DFT results

r2SCAN run on B3CSc2 (Cmcm) finished: conventional cell volume (24 atoms) = 248.9 Å³
r2SCAN run on GeHLaMn (P4/nmm) finished: unit cell volume = 141.8 Å³, number of atoms in the cell = 8
optB88-vdW run on Nd4InSbS9 (P43212) finished: cell volume V = 2908 Å³, number of atoms in the cell = 120
r2SCAN run on CdF6LiRb2 (Fm-3m) finished: unit cell volume (Z = 4) = 591.7 Å³
r²SCAN+rVV10 run on BaMgSe3Zn (Cmcm) finished: volume of the unit cell = 594.7 Å³, number of formula units Z = 4
r2SCAN run on Ag7Cu2 (I4/mmm) finished: volume of the conventional unit cell = 287.8 Å³, number of formula units Z = 2, volume per atom = 15.99 Å³
r²SCAN+rVV10 run on BiGe2O3 (C2/m) finished: cell volume (24 atoms) = 403.4 Å³
PET-OMat-S+D3(BJ) (machine-learned potential) run on Sc2Te3 (R-3c) finished: conventional cell volume (hexagonal axes, Z = 6) = 876.8 Å³, volume per atom = 29.23 Å³